We ran the study of adsorption in HSE06 (starting from r2SCAN+rVV10's structures) on the (010) surface of Mg2HgTe3 (Cc) and found that its adsorption energy of CO by HSE06 is -0.37 eV.